Computed values

r²SCAN predicts that Nb3 W5 (Im-3m) has a Poisson's ratio (Voigt–Reuss–Hill average) of 0.328, a longitudinal acoustic velocity (polycrystalline average) of 5.160 km s⁻¹, a transverse sound velocity v_t of the polycrystalline aggregate of 2.610 km s⁻¹ and a Debye characteristic temperature from elastic data of 341.6 K.